Within r²SCAN+rVV10, Ba8AgO2 (C2/c) is found to have a volume of 50.9 Å³ per atom.
Within r²SCAN+rVV10, CsCuCdS₂ (Cmme, orthorhombic) is found to have an electron effective mass of 0.43 electron masses.
Within r²SCAN, Sc₄Ir₇Si₆ (Im3̄m, cubic) is found to have a plasma energy of 2.7 eV, a root mean square Fermi speed of 0.34 ×10⁶ m/s, a coupling weighted logarithmic mean phonon energy of 20 meV, a coupling weighted root mean square phonon energy of 26 meV, a lambda times mean square phonon energy of 190 meV² and a phonon energy below which half of lambda lies of 19 meV.
Within GW (G0W0@r²SCAN), ordered Mg₀.₆Hg₀.₄Se (I4̄m2, tetragonal) is found to have a computed least direct gap of 1.71 eV, a quasiparticle weight at valence top of 0.75, a quasiparticle weight at conduction bottom of 0.78, a computed band gap with spin-orbit coupling of 1.64 eV and a computed least direct gap with spin-orbit coupling of 1.64 eV.